We ran r²SCAN+rVV10 on Cmcm Hf3AlN(001) on Fm-3m K2Se(110) (remark: this method failed a lab check: work of separation) and found that its work of separation is 1.10 J/m².

We ran r²SCAN+rVV10 on Tl(0001) deposited on CeO2(111) (remark: this method failed a lab check: a work of adhesion's change between two substrates) and found that its work of separation is 0.73 J/m², its work of adhesion (at most twice the metal's surface energy) is 0.73 J/m² and its contact angle is 57 degrees.